Q: What does r2SCAN+rVV10 give for CsAgTe (space group Pmma)?
A: The volume of the conventional unit cell (Z = 2) is 237.2 Å³.

Task: estimate the MACE-MPA-0 (machine-learned potential) result for V3MnRe2Co3Pt3 (space group P-1).
Answer: volume of the unit cell 159.4 Å³ and number of atoms in the cell 12

Task: estimate the SevenNet-l3i5 (machine-learned potential) result for PtCrO2 (space group R-3m) (remark: not the ground state).
Answer: unit cell volume (hexagonal axes, 12 atoms) 140.8 Å³

Q: What does r2SCAN meta-GGA give for PZO (space group Amm2)?
A: The unit cell volume is 146.9 Å³ and the number of formula units Z is 2.

Task: estimate the DFT (PBEsol) result for HfNb3B8 (space group P6/mmm).
Answer: cell volume V 110.9 Å³, number of formula units Z 1 and volume per atom 9.241 Å³

Q: What does HSE06 hybrid DFT give for Nb2V2Si4As3P (space group I4mm)?
A: The unit cell volume (24 atoms) is 352.9 Å³.

Q: What does r2SCAN meta-GGA give for MgPtSn (space group P42/mmc)?
A: The volume of the unit cell is 125.3 Å³, the number of atoms in the cell is 6 and the volume per atom is 20.88 Å³.

Q: What does optB88-vdW give for GaBSb2 (space group P-4m2)?
A: The cell volume (Z = 1) is 97.38 Å³ and the volume per atom is 24.35 Å³.

Q: What does TM give for Sc3Rh2In3 (space group P-62m)?
A: The volume of the unit cell (Z = 1) is 155.6 Å³.

Q: What does r2SCAN meta-GGA give for CaHgO2 (space group P63/mmc)?
A: The conventional cell volume is 138.0 Å³ and the number of atoms in the cell is 8.

Q: What does MACE-MPA-0 (machine-learned potential) give for zinc metagermanate (space group R32)?
A: The unit-cell volume (hexagonal axes, 30 atoms) is 307.3 Å³ and the volume per atom is 10.24 Å³.

Q: What does DFT (PBEsol) give for NbFe2B4 (space group Immm)?
A: The unit-cell volume (Z = 2) is 117.3 Å³.

Task: estimate the r2SCAN meta-GGA result for KNaLi2Be4Sb2P2 (space group Cm).
Answer: conventional cell volume 449.0 Å³ and number of formula units Z 2

Task: estimate the SevenNet-l3i5 (machine-learned potential) result for NaNO2 (space group Imm2).
Answer: unit cell volume 112.0 Å³, number of formula units Z 2 and volume per atom 14.00 Å³

Q: What does r2SCAN meta-GGA give for LiLaTe2 (space group P3m1)?
A: The volume of the unit cell (Z = 1) is 139.7 Å³.

Task: estimate the PET-OMat-S (machine-learned potential) result for Al4PAsSb2 (space group P1).
Answer: volume of the unit cell 414.8 Å³ and number of formula units Z 2

Task: estimate the DFT (PBEsol) result for BiFeS3 (space group R3m).
Answer: unit cell volume (hexagonal axes) 296.7 Å³ and number of atoms in the cell 15

Q: What does r2SCAN meta-GGA give for Hf2InN (space group P63/mmc)?
A: The unit-cell volume (8 atoms) is 133.9 Å³.

Task: estimate the vdW-DF result for In2GaAlSbAs2P (space group Cm).
Answer: cell volume 465.8 Å³ and number of formula units Z 2

Task: estimate the SevenNet-l3i5 (machine-learned potential) result for W3Ag (space group Pm-3m).
Answer: unit-cell volume (Z = 1) 66.12 Å³ and volume per atom 16.53 Å³

Task: estimate the DFT (PBE) result for rutile hafnia.
Answer: cell volume V 76.31 Å³ and number of formula units Z 2

Task: estimate the DFT (PBEsol) result for HFeO2 (space group Pnma).
Answer: conventional cell volume 114.3 Å³ and number of formula units Z 4

Q: What does DFT (PBE) give for Ti4Mo2BN (space group P-3m1)?
A: The unit cell volume is 109.0 Å³ and the number of formula units Z is 1.

Task: estimate the DFT (PBEsol) result for cubic cesium tin(IV) bromide.
Answer: unit cell volume (Z = 4) 1262 Å³

Task: estimate the r2SCAN meta-GGA result for Fe3Ni6Zn (space group P21/m).
Answer: cell volume V 222.8 Å³, number of atoms in the cell 20 and volume per atom 11.14 Å³

Q: What does DFT (PBE) give for BaPbPI (space group Pmm2)?
A: The unit cell volume (Z = 1) is 194.6 Å³ and the volume per atom is 48.65 Å³.

Task: estimate the r2SCAN meta-GGA result for thallium(I) fluoride (space group Pm-3m).
Answer: volume of the unit cell 37.88 Å³, number of atoms in the cell 2 and volume per atom 18.94 Å³

Task: estimate the r2SCAN+rVV10 result for V2O5 (space group I-4).
Answer: unit-cell volume 803.6 Å³, number of formula units Z 10 and volume per atom 11.48 Å³

Task: estimate the DFT (PBE) result for ZrMoN2 (space group P-6m2).
Answer: cell volume V (Z = 1) 44.78 Å³

Task: estimate the r2SCAN meta-GGA result for Ba2La2NiAs4 (space group P2/m).
Answer: cell volume V (Z = 8) 2125 Å³ and volume per atom 29.52 Å³

Task: estimate the DFT-LDA result for SbInO3 (space group R3c).
Answer: conventional cell volume (hexagonal axes, Z = 6) 428.5 Å³ and volume per atom 14.28 Å³

Q: What does SG4 give for Zr2Zn3Ge (space group Pmm2)?
A: The cell volume V (Z = 1) is 99.86 Å³.